DFT results

| crystal | symmetry | system | theory | result |
|---|---|---|---|---|
| BiF₆Y | Amm2 | - | a learned potential, harmonic, on a structure that the potential relaxed and DFT didn't | edge ratio ν_high/ν_low of the lowest-lying vibrational band gap predicted by an ML potential (1 for a gapless spectrum) 1.07; zero-point energy from a machine-learned potential 46.6 meV/atom; S_vib (298 K, MLIP) 201.6 J/(mol K) |
| Na2BeSi3 | Pmma | - | a learned potential, harmonic, on a structure that the potential relaxed and DFT didn't | edge ratio ν_high/ν_low of the lowest-lying vibrational band gap predicted by an ML potential (1 for a gapless spectrum) 1.1; zero-point energy from a machine-learned potential 48.2 meV/atom; S_vib (298 K, MLIP) 159.6 J/(mol K) |
| KNa₂O₄P | I4̄2m | element: Na | PET-MAD, harmonic, on a structure that the potential relaxed and DFT didn't | edge ratio ν_high/ν_low of the lowest-lying vibrational band gap predicted by an ML potential (1 for a gapless spectrum) 1.17; zero-point energy from a machine-learned potential 69.9 meV/atom; S_vib (298 K, MLIP) 184.0 J/(mol K); centroid of the Na partial VDOS from a machine-learned force field (MLFF) 215 cm-1; force constant averaged over Na atoms (ML potential) 73 N/m |
| GeO₁₂Sr₄W₂ | R3̄ | - | a learned potential, harmonic, on a structure that the potential relaxed and DFT didn't | edge ratio ν_high/ν_low of the lowest-lying vibrational band gap predicted by an ML potential (1 for a gapless spectrum) 1.05; zero-point energy from a machine-learned potential 64.0 meV/atom; S_vib (298 K, MLIP) 410 J/(mol K) |